Computed values

[DFT-r2SCAN] copper aluminum germanide (Cu₅AlGe) (space group #123): C_abs/V of a small sphere in water (400–700 nm) = 26 μm²/μm³, C_abs/V of a small sphere in water (700–1350 nm) = 2.0 μm²/μm³
[DFT-r2SCAN] Sr2PtCu (space group P21/m): bare conduction-electron plasma energy Ep = 3.49 eV, unscreened plasma energy (minimum over polarisation directions) = 2.56 eV, lowest plasmon energy = 6.58 eV, plasmonic quality factor −ε1/ε2 at 633 nm = 0.12, solar absorptance αs (opaque) = 51 %, light transmittance τv of a 10 nm layer = 39 %